| formula | space group | measured | method | result |
|---|---|---|---|---|
| Mg4CdS5 | R-3m | - | DFT-r2SCAN | αV/3 at 300 K (r2SCAN, full QHA) 18.0 ppm/°C; absolute ratio of negative- to positive-Grüneisen mode contributions to thermal expansion at 300 K, calculated with r²SCAN 0.00 %; thermal expansion mismatch (r2SCAN mean αL at 300 K vs. 17 × 10⁻⁶/K) 0.5 ppm/°C |
| MoS2 (molybdenum disulfide) | P6_3/mmc | linear thermal expansion coefficient 5.84 10⁻⁶/K (hexagonal, polycrystal, 300 to 810 K, pellet, 95% dense) | r²SCAN+rVV10 | αV/3 at 300 K (r2SCAN, full QHA) 7.7 ppm/°C; absolute ratio of negative- to positive-Grüneisen mode contributions to thermal expansion at 300 K, calculated with r²SCAN 0.00 %; lowest principal thermal expansivity at 300 K from r²SCAN 6.1 ppm/°C; maximum directional CTE α_max (r2SCAN, 300 K) 9.8 ppm/°C |
| Y5Th3B20 | P1 | - | DFT-r2SCAN | αV/3 at 300 K (r2SCAN, full QHA) 6.0 ppm/°C; absolute ratio of negative- to positive-Grüneisen mode contributions to thermal expansion at 300 K, calculated with r²SCAN 0.00 %; mean thermal pressure coefficient over 300–1000 K (r2SCAN) 3.03 MPa/K |